rhombohedral AcCd2BiO6 [R3, rhombohedral], substitutional Au on the Cd site (site 2 of 2), 1-in-6 replacement
functional: HSE06
substitution energy: 3.59 eV

L12 Pt3Sn [Pm-3m], Al substituting for Pt, 1 in 24
functional: r2SCAN
substitution energy: -0.51 eV

WO3 [P4/nmm], Li substituting for W, 1 in 8
functional: LAK
remark: doubtful: it includes the strain energy of another functional's geometry
substitution energy: 12.10 eV

hexagonal LaCo4Al [P-6m2, hexagonal], substitutional Ge on the Al site, 1-in-6 replacement
functional: HSE06
remark: doubtful: the cell isn't fully relaxed
substitution energy: -2.68 eV

monoclinic YScN2 [P2/m, monoclinic], substitutional O on the N site (site 2 of 4), 1-in-12 replacement
functional: PBEsol
substitution energy: -3.27 eV

monoclinic CsAgTeS3 [P21/c, monoclinic], substitutional Mg on the Ag site, 1-in-4 replacement
functional: PET-OMat-S (machine-learned potential)
substitution energy: -2.04 eV

rhombohedral Pb7S6Te [R-3m, rhombohedral], substitutional Se on the Te site, 1-in-4 replacement
functional: r2SCAN
substitution energy: -0.41 eV

monoclinic Ba2GeAs2 [P21/c, monoclinic], substitutional S on the As site (site 2 of 2), 1-in-16 replacement
functional: PET-OMat-S (machine-learned potential)
substitution energy: -1.06 eV

Sr2Ir2InSi [P4mm], Ba substituting for Sr (9-fold site), 1 in 8
functional: PET-OMAD-S (machine-learned potential)
substitution energy: 0.25 eV

orthorhombic Cu2HgSnS2Te2 [Fmm2, orthorhombic], substitutional Ag on the Hg site, 1-in-4 replacement
functional: r2SCAN-L
remark: doubtful: it includes the strain energy of another functional's geometry
substitution energy: -0.11 eV

Sr2Pt3Al4Ge [P-4m2], In substituting for Ge, 1 in 4
functional: HSE06
remark: doubtful
substitution energy: 0.26 eV

Ru4Rh5 [I4/mmm], Ni substituting for Rh (next to 8 Rh and 4 Ru), 1 in 15
functional: PBEsol
substitution energy: 0.30 eV

tetragonal SnSi7 [I-42m, tetragonal], substitutional Sb on the Sn site, 1-in-4 replacement
functional: WC
remark: doubtful: it includes the strain energy of another functional's geometry
substitution energy: 0.43 eV

orthorhombic CdSe [Pmmn, orthorhombic], substitutional As on the Se site (site 1 of 2), 1-in-12 replacement
functional: r2SCAN
substitution energy: 2.12 eV

trigonal WMoAl2N4 [P3m1, trigonal], substitutional B on the N site (next to 4 Al), 1-in-16 replacement
functional: N12
remark: doubtful: it includes the strain energy of another functional's geometry
substitution energy: 6.89 eV

cubic LaScAl4 [F-43m, cubic], substitutional Zr on the Sc site, 1-in-4 replacement
functional: rMS-RPBEl
substitution energy: 0.01 eV

monoclinic Al6AsP5 [Cm, monoclinic], substitutional S on the P site (site 2 of 3), 1-in-15 replacement
functional: PET-OMat-S (machine-learned potential)
substitution energy: -0.33 eV

YBO2Se [Cmc21], Cl substituting for O (next to 2 B), 1 in 12
functional: mBEEF
remark: doubtful: it includes the strain energy of another functional's geometry
substitution energy: 6.90 eV

2H ε-GaSe, substitutional Li on the Se site (site 1 of 2), 1-in-16 replacement
functional: HSE06+D3(BJ)
remark: doubtful: it includes the strain energy of another functional's geometry
substitution energy: 2.33 eV

Z phase (NbCrN), substitutional Al on the Cr site, 1-in-8 replacement
functional: HSE06
substitution energy: -0.63 eV

tetragonal Ti8Al [I4/mmm, tetragonal], substitutional Ta on the Ti site (next to 2 Al and 10 Ti), 1-in-24 replacement
functional: SOGGA
remark: doubtful: it includes the strain energy of another functional's geometry
substitution energy: 0.18 eV

monoclinic SrTeO3 [P21/c, monoclinic], substitutional P on the O site (site 3 of 3), 1-in-24 replacement
functional: r2SCAN
substitution energy: 5.16 eV

hexagonal Ba2SrCl6 [P-62m, hexagonal], substitutional Se on the Cl site (12-fold site), 1-in-36 replacement
functional: AM05
remark: doubtful: it includes the strain energy of another functional's geometry
substitution energy: 3.67 eV

half-Heusler TiPtGe [F-43m, cubic], substitutional Mo on the Ge site, 1-in-8 replacement
functional: optB88-vdW
substitution energy: 4.03 eV

CaY2HfAs4 [P2/m], Bi substituting for Ca, 1 in 4
functional: mBEEF
remark: doubtful: it includes the strain energy of another functional's geometry
substitution energy: 3.10 eV

tetragonal ThOPo [P4/nmm, tetragonal], substitutional I on the Po site, 1-in-8 replacement
functional: HSE06
remark: doubtful: it includes the strain energy of another functional's geometry
substitution energy: 0.42 eV

PtCu2Zn3 [P-3m1], Mg substituting for Zn (next to 7 Cu, 1 Pt and 6 Zn), 1 in 18
functional: MS0
remark: doubtful: it includes the strain energy of another functional's geometry
substitution energy: -0.18 eV

Ga2TeS, substitutional Ge on the Ga site (next to 1 Ga, 1 S and 2 Te) in a sheet, 1-in-16 replacement
functional: HSE06
remark: doubtful: it includes the strain energy of another functional's geometry
substitution energy: 1.96 eV

monoclinic InAl5N4P2 [Cm, monoclinic], substitutional Ge on the Al site (site 3 of 5), 1-in-15 replacement
functional: LDA
remark: doubtful: it includes the strain energy of another functional's geometry
substitution energy: 2.18 eV

Pd3S4 [Fd-3m], Cl substituting for S, 1 in 32
functional: r2SCAN
substitution energy: 0.06 eV

triclinic Pt10GeSi4 [P-1, triclinic], substitutional As on the Si site (site 2 of 2), 1-in-8 replacement
functional: r2SCAN+SOC
remark: doubtful: it includes the strain energy of another functional's geometry
substitution energy: 1.74 eV

cubic Fe2Pt [Fd-3m, cubic], substitutional Ag on the Pt site, 1-in-8 replacement
functional: r2SCAN
substitution energy: 1.30 eV